CaMg₂Ni₉ (R-3m, no. 166) was studied in DFT-r2SCAN, where its absolute value of eQV_zz/h at the magnesium nucleus equals 0.935 MHz and its position of the highest-frequency peak in the magnesium NQR spectrum equals 0.281 MHz.
SrLaPt₈B₂ (P6/mmm, no. 191) was studied in DFT-r2SCAN, where its absolute value of eQV_zz/h at the lanthanum nucleus equals 82.2 MHz, its position of the highest-frequency peak in the lanthanum NQR spectrum equals 17.6 MHz and its asymmetry parameter η of the B EFG tensor equals 0.00.
SrIn4Ga (Cmcm) was studied in DFT-r2SCAN, where its absolute value of eQV_zz/h at the gallium nucleus equals 4.82 MHz and its position of the highest-frequency peak in the gallium NQR spectrum equals 2.64 MHz.
Sc₂PdCuIn₄ (Amm2, no. 38) was studied in DFT-r2SCAN, where its absolute value of eQV_zz/h at the copper nucleus equals 11.0 MHz and its position of the highest-frequency peak in the copper NQR spectrum equals 5.57 MHz.
Within DFT-r2SCAN, Sc₃Ru₃SiSb₂ (P-62m, no. 189) is found to have an absolute value of eQV_zz/h at the ruthenium nucleus of 26.5 MHz, a position of the highest-frequency peak in the ruthenium NQR spectrum of 7.64 MHz, an electric field gradient Vzz at Si of -1.28 ×10²¹ V/m², an asymmetry parameter η of the Si EFG tensor of 0.00, an electric field gradient Vzz at Sb of -9.13 ×10²¹ V/m² and an asymmetry parameter η of the Sb EFG tensor of 0.00.
SrScAsO (Pmc2₁, no. 26) was studied in DFT-r2SCAN, where its absolute value of eQV_zz/h at the scandium nucleus equals 34.5 MHz, its position of the highest-frequency peak in the scandium NQR spectrum equals 7.12 MHz, its electric field gradient Vzz at As equals 2.59 ×10²¹ V/m², its asymmetry parameter η of the As EFG tensor equals 0.09, its absolute value of eQV_zz/h at the arsenic nucleus equals 19.5 MHz and its position of the highest-frequency peak in the arsenic NQR spectrum equals 9.77 MHz.
Within r2SCAN+U, NiZrTeO6 (P-31c) is found to have an absolute value of eQV_zz/h at the zirconium nucleus of 46.4 MHz, a position of the highest-frequency peak in the zirconium NQR spectrum of 13.9 MHz, an electric field gradient Vzz at Te of 2.40 ×10²¹ V/m², an asymmetry parameter η of the Te EFG tensor of 0.00, an electric field gradient Vzz at O of 11.0 ×10²¹ V/m² and an asymmetry parameter η of the O EFG tensor of 0.49.
Ba₃SrNb₂O₉ (P6₃/mmc, no. 194) was studied in DFT-r2SCAN, where its absolute value of eQV_zz/h at the niobium nucleus equals 43.5 MHz and its position of the highest-frequency peak in the niobium NQR spectrum equals 7.26 MHz.
PuTc₂Ge₂C (P4/mmm, no. 123) was studied in DFT-r2SCAN, where its absolute value of eQV_zz/h at the germanium nucleus equals 23.6 MHz, its position of the highest-frequency peak in the germanium NQR spectrum equals 3.93 MHz, its electric field gradient Vzz at C equals 2.60 ×10²¹ V/m² and its asymmetry parameter η of the C EFG tensor equals 0.00.
Within r2SCAN+rVV10, SrGa₂As₂ (R-3m, no. 166) is found to have an absolute value of eQV_zz/h at the gallium nucleus of 27.7 MHz, a position of the highest-frequency peak in the gallium NQR spectrum of 13.9 MHz, an electric field gradient Vzz at As of -9.22 ×10²¹ V/m², an asymmetry parameter η of the As EFG tensor of 0.00, an absolute value of eQV_zz/h at the arsenic nucleus of 69.3 MHz and a position of the highest-frequency peak in the arsenic NQR spectrum of 34.7 MHz.
Within r2SCAN+rVV10, RbMnBi (P4/nmm, no. 129) is found to have an absolute value of eQV_zz/h at the manganese nucleus of 10.5 MHz, a position of the highest-frequency peak in the manganese NQR spectrum of 3.14 MHz, an electric field gradient Vzz at Bi of 1.25 ×10²¹ V/m², an asymmetry parameter η of the Bi EFG tensor of 0.00, an absolute value of eQV_zz/h at the bismuth nucleus of 12.7 MHz and a position of the highest-frequency peak in the bismuth NQR spectrum of 2.12 MHz.
Within DFT-r2SCAN, YAg₃S₃ (R-3, no. 148) is found to have an absolute value of eQV_zz/h at the sulfur nucleus of 10.1 MHz and a position of the highest-frequency peak in the sulfur NQR spectrum of 5.12 MHz.
Within r2SCAN+rVV10, Bi(HSeO₃)(SeO₃) (Cmc2₁, no. 36) is found to have an absolute value of eQV_zz/h at the hydrogen nucleus of 0.283 MHz and a position of the highest-frequency peak in the hydrogen NQR spectrum of 0.221 MHz.
CrNi14Ge (P4/mmm) was studied in DFT-r2SCAN, where its absolute value of eQV_zz/h at the germanium nucleus equals 1.02 MHz and its position of the highest-frequency peak in the germanium NQR spectrum equals 0.171 MHz.
C15H12BrNO2S (P-1) was studied in r2SCAN+rVV10, where its absolute value of eQV_zz/h at the sulfur nucleus equals 26.9 MHz, its position of the highest-frequency peak in the sulfur NQR spectrum equals 14.4 MHz, its electric field gradient Vzz at Br equals 72.2 ×10²¹ V/m², its asymmetry parameter η of the Br EFG tensor equals 0.11, its absolute value of eQV_zz/h at the bromine nucleus equals 539 MHz and its position of the highest-frequency peak in the bromine NQR spectrum equals 270 MHz.
Ti₅TaAl₂ (Pbam, no. 55) was studied in DFT-r2SCAN, where its absolute value of eQV_zz/h at the aluminum nucleus equals 0.353 MHz and its position of the highest-frequency peak in the aluminum NQR spectrum equals 0.096 MHz.
Within DFT-r2SCAN, Ca2Pd2Ga (Immm) is found to have an absolute value of eQV_zz/h at the palladium nucleus of 176 MHz, a position of the highest-frequency peak in the palladium NQR spectrum of 48.7 MHz, an electric field gradient Vzz at Ga of 7.77 ×10²¹ V/m², an asymmetry parameter η of the Ga EFG tensor of 0.50, an absolute value of eQV_zz/h at the gallium nucleus of 32.1 MHz and a position of the highest-frequency peak in the gallium NQR spectrum of 16.7 MHz.
NaTlSrCl₆ (P-31c, no. 163) was studied in r2SCAN+rVV10, where its absolute value of eQV_zz/h at the chlorine nucleus equals 25.7 MHz and its position of the highest-frequency peak in the chlorine NQR spectrum equals 13.2 MHz.
GdBi₂O₄Cl (P4/mmm, no. 123) was studied in DFT-r2SCAN, where its absolute value of eQV_zz/h at the bismuth nucleus equals 245 MHz, its position of the highest-frequency peak in the bismuth NQR spectrum equals 40.8 MHz, its electric field gradient Vzz at O equals 6.80 ×10²¹ V/m², its asymmetry parameter η of the O EFG tensor equals 0.93, its absolute value of eQV_zz/h at the oxygen nucleus equals 4.21 MHz and its position of the highest-frequency peak in the oxygen NQR spectrum equals 1.13 MHz.
Within DFT-r2SCAN, V2Fe3Zn (P4/mmm) is found to have an absolute value of eQV_zz/h at the zinc nucleus of 4.92 MHz and a position of the highest-frequency peak in the zinc NQR spectrum of 1.47 MHz.
Ti4SbAsN2 (P-6m2) was studied in DFT-r2SCAN, where its absolute value of eQV_zz/h at the arsenic nucleus equals 71.7 MHz, its position of the highest-frequency peak in the arsenic NQR spectrum equals 35.9 MHz, its electric field gradient Vzz at N equals -0.40 ×10²¹ V/m², its asymmetry parameter η of the N EFG tensor equals 0.00, its absolute value of eQV_zz/h at the nitrogen nucleus equals 0.198 MHz and its position of the highest-frequency peak in the nitrogen NQR spectrum equals 0.148 MHz.
Within r2SCAN+rVV10, Y8Bi3AsTe4 (R-3m) is found to have an absolute value of eQV_zz/h at the arsenic nucleus of 8.98 MHz and a position of the highest-frequency peak in the arsenic NQR spectrum of 4.49 MHz.
Ba₄GaON₃ (Pbca, no. 61) was studied in DFT-r2SCAN, where its absolute value of eQV_zz/h at the oxygen nucleus equals 0.933 MHz and its position of the highest-frequency peak in the oxygen NQR spectrum equals 0.261 MHz.
Within DFT-r2SCAN, titanite-type CaAlTaO₅ is found to have an absolute value of eQV_zz/h at the aluminum nucleus of 3.12 MHz, a position of the highest-frequency peak in the aluminum NQR spectrum of 0.855 MHz, an electric field gradient Vzz at Ta of 12.4 ×10²¹ V/m², an asymmetry parameter η of the Ta EFG tensor of 0.14, an absolute value of eQV_zz/h at the tantalum nucleus of 948 MHz and a position of the highest-frequency peak in the tantalum NQR spectrum of 203 MHz.
Within r2SCAN+rVV10, KBaInSb₂ (C2/m, no. 12) is found to have an absolute value of eQV_zz/h at the barium nucleus of 57.0 MHz, a position of the highest-frequency peak in the barium NQR spectrum of 28.6 MHz, an electric field gradient Vzz at In of -4.97 ×10²¹ V/m², an asymmetry parameter η of the In EFG tensor of 0.27, an absolute value of eQV_zz/h at the indium nucleus of 92.8 MHz and a position of the highest-frequency peak in the indium NQR spectrum of 15.4 MHz.
Ba2GaSbAs (P21/m) was studied in r2SCAN+rVV10, where its absolute value of eQV_zz/h at the antimony nucleus equals 255 MHz, its position of the highest-frequency peak in the antimony NQR spectrum equals 68.1 MHz, its electric field gradient Vzz at As equals 13.3 ×10²¹ V/m², its asymmetry parameter η of the As EFG tensor equals 0.85, its absolute value of eQV_zz/h at the arsenic nucleus equals 100 MHz and its position of the highest-frequency peak in the arsenic NQR spectrum equals 55.8 MHz.
Within DFT-r2SCAN, TaPd₈Al₂ (C2/m, no. 12) is found to have an absolute value of eQV_zz/h at the aluminum nucleus of 4.27 MHz and a position of the highest-frequency peak in the aluminum NQR spectrum of 1.17 MHz.
Y₄C₂SeS (P-6m2, no. 187) was studied in DFT-r2SCAN, where its absolute value of eQV_zz/h at the sulfur nucleus equals 2.24 MHz and its position of the highest-frequency peak in the sulfur NQR spectrum equals 1.12 MHz.
Ta₂MnB₂ (Immm, no. 71) was studied in DFT-r2SCAN, where its absolute value of eQV_zz/h at the manganese nucleus equals 24.6 MHz, its position of the highest-frequency peak in the manganese NQR spectrum equals 7.20 MHz, its electric field gradient Vzz at B equals -0.36 ×10²¹ V/m², its asymmetry parameter η of the B EFG tensor equals 0.55, its absolute value of eQV_zz/h at the boron nucleus equals 0.349 MHz and its position of the highest-frequency peak in the boron NQR spectrum equals 0.183 MHz.
SnSeS (C2/m, no. 12) was studied in r2SCAN+rVV10, where its absolute value of eQV_zz/h at the sulfur nucleus equals 9.51 MHz and its position of the highest-frequency peak in the sulfur NQR spectrum equals 4.77 MHz.
C₁₂H₁₄N₂O₄SZn (P-1, no. 2) was studied in r2SCAN+rVV10, where its absolute value of eQV_zz/h at the sulfur nucleus equals 35.4 MHz and its position of the highest-frequency peak in the sulfur NQR spectrum equals 17.7 MHz.
Within r2SCAN+rVV10, C10H13BrO4S (P-1) is found to have an absolute value of eQV_zz/h at the bromine nucleus of 579 MHz and a position of the highest-frequency peak in the bromine NQR spectrum of 289 MHz.